| formula | space group | theory | remark | formation energy [eV/atom] |
|---|---|---|---|---|
| SrCu2SiSSe3 | P1 | r²SCAN | - | -0.91 |
| CdGeAsSb | Cc | SevenNet-0 (machine-learned potential) | - | -0.04 |
| C17H15BrO3 | P-1 | r2SCAN+rVV10 | - | -0.13 |
| HfTi2C2 | P3m1 | PET-OMat-S (machine-learned potential) | - | -0.72 |
| Yb4P2O | I4/mmm | r2SCAN+D4 | doubtful: it includes the strain energy of another functional's geometry | -2.21 |
| Cd2Si(P2O7)2 | C2/c | r²SCAN | - | -2.31 |
| In6NP4As | R3 | PBEsol | - | -0.12 |
| HfNiGa | I4mm | r²SCAN | - | -0.41 |
| SnTiPt2Se8 | P2/m | HSE06 | doubtful: it includes the strain energy of another functional's geometry | -0.62 |
| NbRuIrZn | F-43m | r²SCAN | - | -0.51 |
| Co2B2O5 | P-1 | r2SCAN+U | - | -2.07 |
| monoclinic TlGaSe2 | C2/c | vdW-DF2 | - | -0.60 |
| La2FeCo | R3m | r2SCAN+rVV10 | - | 0.07 |
| Sr2AgGe | Fm-3m | r²SCAN | - | -0.45 |
| Cu2MoO3 | P1 | r²SCAN | - | -1.34 |
| CdHg2Zn2Te5 | R3m | r²SCAN | - | -0.39 |
| Th2AsI2 | R-3m | rev-vdW-DF2 | - | -1.25 |
| Hf3Sn | Cmcm | HSE06 | doubtful: it includes the strain energy of another functional's geometry | -0.25 |
| Mg14AlBi | Amm2 | r²SCAN | - | 0.01 |
| Cu2TiSeTe2 | Cmc2_1 | PBEsol | - | -0.33 |
| CaSc2S4 | Pnma | r²SCAN | - | -2.28 |
| ordered GaAs0.25Sb0.75 | R3m | MACE-MPA-0 (machine-learned potential) | - | -0.19 |
| Ca7H12Cl2 | P-6 | r²SCAN | - | -0.98 |
| RaAl2S4 | Cccm | r2SCAN+rVV10 | - | -1.71 |